Computed values

At the DFT (PBE) level, GeY (Pnma) shows a net magnetic moment of 0.00 μB per formula unit.
According to r2SCAN meta-GGA, F4Na2Pd (P2_1/c) has a net magnetic moment of 0.00 μB per formula unit.
According to SCAN, half-Heusler MnPtSn (F-43m) has a net magnetic moment of 4.06 μB per formula unit.
According to r2SCAN meta-GGA, As4O12Sn (Pbcn) has a net magnetic moment of 0.00 μB per formula unit.
At the r2SCAN meta-GGA level, FeNi (P4mm) (remark: another spin order may be lower) shows a net magnetic moment of 3.47 μB per formula unit.
At the r2SCAN meta-GGA level, GdO3Y (R-3) shows a net magnetic moment of 0.00 μB per formula unit.
At the r2SCAN meta-GGA level, CdLi5O3 (C2/m) shows a net magnetic moment of 0.00 μB per formula unit.
At the r2SCAN meta-GGA level, Al(SO4)(OH) (C2/c) shows a net magnetic moment of 0.00 μB per formula unit.
According to r2SCAN meta-GGA, Gd3Pt (Pnma) has a net magnetic moment of 23.75 μB per formula unit.
According to r2SCAN meta-GGA, double perovskite Ca2IrMgO6 has a net magnetic moment of 0.00 μB per formula unit.
At the DFT (PBEsol) level, AsB3O6 (C2/c) shows a net magnetic moment of 0.00 μB per formula unit.
According to r²SCAN+rVV10, CCl3F3Si (C2/m) has a net magnetic moment of 0.00 μB per formula unit.
At the r2SCAN meta-GGA level, As2BaMn2O (P4/mmm) shows a net magnetic moment of 0.00 μB per formula unit.
According to r²SCAN+rVV10, PtTe3 (P-3m1) has a net magnetic moment of 0.00 μB per formula unit.
At the r2SCAN meta-GGA level, scandium oxyfluoride (Fdd2) shows a net magnetic moment of 0.00 μB per formula unit.
According to r²SCAN+U, FeOsO4 (P21212) has a net magnetic moment of 0.00 μB per formula unit.
At the DFT-LDA level, AgCMnSc2 (P4/mmm) shows a net magnetic moment of 0.00 μB per formula unit.
According to r2SCAN meta-GGA, Ti2NiGe2 (C2/m) (remark: the magnetic order is undecided) has a net magnetic moment of 0.14 μB per formula unit.
At the r²SCAN+rVV10 level, FePd2Te6 (C2/m) shows a net magnetic moment of 0.00 μB per formula unit.
According to r²SCAN+U, Mg14MnVO16 (Pmmm) has a net magnetic moment of 0.00 μB per formula unit.
At the r²SCAN+U level, CoF8GeLi (P-1) shows a net magnetic moment of 0.00 μB per formula unit.
According to r2SCAN meta-GGA, FePt3Sc2Si4 (P-4m2) has a net magnetic moment of 0.00 μB per formula unit.
According to r2SCAN meta-GGA, AuC3FeN3 (Cm) has a net magnetic moment of 2.0 μB per formula unit.
According to optB88-vdW, Pd2SSe3 (P2_1) has a net magnetic moment of 0.00 μB per formula unit.